| Crystal | Symmetry | Functional | Result |
|---|---|---|---|
| Pb4ZnSe2Te3 | #107 | r2SCAN meta-GGA | cell volume V (Z = 2) 619.4 Å³; volume per atom 30.97 Å³ |
| NiPtPd8Bi2 | #12 | HSE06 hybrid DFT | unit cell volume (Z = 2) 383.2 Å³ |
| CeHfO4 | P4/mmm | DFT (PBEsol) | cell volume 71.43 Å³; number of atoms in the cell 6 |
| In4Sb3As | #215 | MACE-MPA-0 (machine-learned potential) | volume of the unit cell (8 atoms) 276.1 Å³ |